Simulation summary

1. tau-MnAl [P4/mmm]: AM05 lowest zone-center optical phonon frequency (negative if imaginary) 306.6 cm⁻¹
2. AuAl6Si2 [P-62m]: MACE-MPA-0 (machine-learned potential) lowest zone-center optical phonon frequency (negative if imaginary) 43.28 cm⁻¹
3. VS2 [R3m], uniaxially strained by -3.6% along [1-100], zero transverse strain: HSE06+D3(BJ) lowest zone-center optical phonon frequency (negative if imaginary) 245.3 cm⁻¹
4. B1 ScSe, (110) in-plane biaxial strain of +1.5%, no out-of-plane cell relaxation: LDA lowest zone-center optical phonon frequency (negative if imaginary) 234.2 cm⁻¹